DFT results

At the r²SCAN with HSE06 band edges level, a Mg antisite on the Mo site in Sr₂MgMoO₆ in I4/m shows a (−3/−4) level relative to the valence band maximum of 2.14 eV and a (−3/−4) level's depth below the conduction band minimum of 1.40 eV.
According to hybrid DFT (HSE06), cubic PbZrO₃ in Pm3̄m has a computed energy gap of 3.48 eV.
At the DFT (r2SCAN) level, CaYCu2Ge2 in P-3m1 shows a real part of the dielectric constant at a wavelength of 633 nm of -7.6 and an imaginary part of the dielectric function at 633 nm of 16.
At the r²SCAN+U level, ZnNi4O5 in C2/m shows an elastic modulus c46 of -7.1 GPa.
According to r²SCAN shifted to the HSE06 gap, ordered K₁.₅Na₀.₅CuH₃ in P3̄m1 has a computed absorption threshold measured from the band-gap energy of 0.39 eV, a direct absorption onset at α = 10 μm⁻¹ of 3.77 eV, an absorption coefficient at 589 nm from direct transitions of 0.00 per μm and an ideal solar cell efficiency η (thickness L = 0.5 μm, direct absorption) of 4.8 %.
At the DFT (r2SCAN) level, Mg₃O₂ in P3̄m1 shows a cell volume per atom of 11.7 Å³/atom.
At the r²SCAN+U shifted to the HSE06 gap level, Na₂NiPuO₆ in P2₁/c shows a computed absorption threshold measured from the band-gap energy of 0.09 eV, a direct absorption onset at α = 10 μm⁻¹ of 1.80 eV, an absorption coefficient at 589 nm from direct transitions of 23 per μm and an ideal solar cell efficiency η (thickness L = 0.5 μm, direct absorption) of 30.6 %.
At the DFT (r2SCAN) level, GdCo₃B₂ in P6/mmm shows a shear modulus G of 135 GPa and a Young's modulus E of 332 GPa.
According to r²SCAN shifted to the HSE06 gap, ordered InGa₀.₅Al₀.₅S₃ in C2/c has a computed absorption threshold measured from the band-gap energy of 0.45 eV, a direct absorption onset at α = 10 μm⁻¹ of 3.48 eV, an absorption coefficient at 589 nm from direct transitions of 0.00 per μm and an ideal solar cell efficiency η (thickness L = 0.5 μm, direct absorption) of 8.6 %.
According to HSEsol, Fr₂AsOCl₄F in I4mm (-2.4% uniaxial strain along [001], other dimensions held) (remark: without LO-TO splitting) has a highest Γ-point phonon frequency of 873 1/cm.
According to r²SCAN+U, AgFe(SeO3)2 in Pna21 has a total magnetic moment per atom of 0.00 Bohr magnetons per atom.
According to DFT (r2SCAN), K2U3O8(IO3)4 in P-1 has a Vzz at the K nucleus of 0.73 ×10²¹ V/m², a ηQ(K) of 0.62, an abs(CQ) for K of 1.07 MHz and a highest NQR transition frequency for K of 0.565 MHz.